r2SCANh predicts that wurtsalt ZnZrN₂ has a cell volume (4 atoms) of 48.92 Å³.

PBEsol predicts that Os₂Be₃Si (space group C2) has a cell volume of 128.9 Å³, a number of atoms in the cell of 12 and a volume per atom of 10.74 Å³.

GFN1-xTB (tight binding) gives silicon carbide (SiC) (space group Pmma) (remark: doubtful: it relaxed to a cell whose proportions differ from the given one's by over 8%) a cell volume (Z = 2) of 46.23 Å³.

r2SCAN+rVV10 predicts that Pr(NH₂SO₃)₃·2H₂O (space group P1̄) has a cell volume (Z = 2) of 565.6 Å³.

PBE predicts that K₂TaNbO₆ (space group P4/mmm) has a cell volume of 130.5 Å³ and a number of formula units Z of 1.

SevenNet-l3i5 (machine-learned potential) gives Ba₄SbTe₂Cl (space group I4/mmm) a cell volume of 680.6 Å³, a number of atoms in the cell of 16 and a volume per atom of 42.54 Å³.

r2SCAN+rVV10 gives Pb₃SiC₆ (space group R3m) a cell volume (hexagonal axes, Z = 3) of 440.6 Å³.

PBEsol predicts that ordered In₀.₂₅Ga₀.₇₅P (space group R3m) has a cell volume (hexagonal axes) of 512.7 Å³ and a number of atoms in the cell of 24.

r2SCAN predicts that KAsTe (space group R3̄m) has a cell volume (hexagonal axes, 54 atoms) of 2034 Å³ and a volume per atom of 37.67 Å³.

rev-vdW-DF2 gives β-bismuth monoiodide (space group C2/m) a cell volume (Z = 8) of 648.0 Å³.

PBE predicts that VNbSe₄ (space group Pmma) has a cell volume of 448.0 Å³ and a number of atoms in the cell of 12.

MACE-MPA-0 (machine-learned potential) predicts that CuGaAl (space group P4/nmm) has a cell volume of 98.28 Å³ and a number of atoms in the cell of 6.

SevenNet-0 (machine-learned potential) gives NaVO₂ (space group P2/c) a cell volume (8 atoms) of 88.80 Å³ and a volume per atom of 11.10 Å³.

SevenNet-l3i5 (machine-learned potential) gives MoPd3Se8 (space group R-3) a cell volume (hexagonal axes) of 732.5 Å³, a number of atoms in the cell of 36 and a volume per atom of 20.35 Å³.

r2SCAN predicts that brownmillerite Sr2In2O5 (space group Ima2) has a cell volume of 561.6 Å³, a number of atoms in the cell of 36 and a volume per atom of 15.60 Å³.

MACE-MPA-0 (machine-learned potential) predicts that InAl₃AsSb₃ (space group Amm2) has a cell volume of 473.6 Å³ and a number of formula units Z of 2.

vdW-DF-cx predicts that Hf₃NbSe₈ (space group C2/m) has a cell volume (Z = 2) of 571.5 Å³ and a volume per atom of 23.81 Å³.

PBEsol predicts that Ti₆MoCo₅ (space group Immm) has a cell volume of 312.7 Å³ and a number of atoms in the cell of 24.

PBEsol gives YPd₅Sb (space group P4/mmm) a cell volume (Z = 1) of 123.1 Å³ and a volume per atom of 17.58 Å³.

r2SCAN gives V₄Fe₅Zn (space group P4/mmm) a cell volume (Z = 1) of 125.5 Å³.

PBEsol gives La₅CoAu₂ (space group Pbam) a cell volume of 442.3 Å³ and a number of formula units Z of 2.

PBEsol gives Ge₂C₃ (space group I4̄m2) a cell volume (Z = 4) of 211.1 Å³.

r2SCAN gives ZnIn₂TiO₆ (space group R3) a cell volume (hexagonal axes) of 346.9 Å³ and a number of atoms in the cell of 30.

r2SCAN predicts that Sr₂Cu₁₅Ga₂ (space group R3̄m) has a cell volume (hexagonal axes) of 821.9 Å³ and a number of atoms in the cell of 57.